DFT results

We ran r2SCAN on Al$_2$Ga$_2$MgO$_7$ [P2$_1$/m, No. 11] and found that its net moment per formula unit is 0.00 μB.
We ran PBEsol+U on Mg$_4$MnSe$_4$Te [I$\bar{4}$, No. 82] (remark: another spin order may be lower) and found that its magnetic moment is 5.0 μB/formula unit.